Task: estimate the r²SCAN shifted to the HSE06 gap result for AlPtLaO6 (P312).
Answer: static index of refraction (electronic only) 4.26, high-frequency dielectric constant 18.1, real refractive index (589 nm) 1.97, Δn (long-wavelength limit) 1.616, birefringence at 589 nm 0.043 and photon energy hν at the 1 per micron onset of direct absorption 0.44 eV

Q: What does r²SCAN+rVV10 shifted to the HSE06 gap give for NaBa2AlP3 (C2/m)?
A: The static index of refraction (electronic only) is 2.78, the high-frequency dielectric constant is 7.71, the real refractive index (589 nm) is 3.21, the Δn (long-wavelength limit) is 0.107, the birefringence at 589 nm is 0.222 and the photon energy hν at the 1 per micron onset of direct absorption is 1.78 eV.

Task: estimate the r²SCAN+rVV10 shifted to the HSE06 gap result for CsRbPb2Sb2 (P3m1).
Answer: static index of refraction (electronic only) 3.43, high-frequency dielectric constant 11.8, real refractive index (589 nm) 3.74, Δn (long-wavelength limit) 0.557, birefringence at 589 nm 1.238 and photon energy hν at the 1 per micron onset of direct absorption 0.83 eV

Task: estimate the r²SCAN shifted to the HSE06 gap result for Ag5YSr2S6 (C2/m).
Answer: static index of refraction (electronic only) 2.50, high-frequency dielectric constant 6.26, real refractive index (589 nm) 2.70, Δn (long-wavelength limit) 0.128, birefringence at 589 nm 0.163 and photon energy hν at the 1 per micron onset of direct absorption 2.37 eV